{"formula": "SnO₂ (tin oxide)", "sg": "I4̄2d, No. 122", "xc": "PBE+D3", "conventional cell volume (12 atoms) [Å³]": 263.2, "volume per atom [Å³]": 21.93}
{"formula": "Sr₂CeThAs₄ (strontium cerium thorium arsenide)", "sg": "P2/m, No. 10", "xc": "r²SCAN+rVV10", "conventional cell volume [Å³]": 230.8, "number of formula units Z": 1}
{"formula": "Sr-Pt-Ga compound SrPtGa", "sg": "Pnma, No. 62", "xc": "DFT (r2SCAN)", "conventional cell volume (12 atoms) [Å³]": 262.6}
{"formula": "BaSrTi₂O₆ (barium strontium titanium oxide)", "sg": "Amm2, No. 38", "xc": "PET-OMat-S (machine-learned potential)", "conventional cell volume [Å³]": 258.7, "number of atoms in the cell": 20}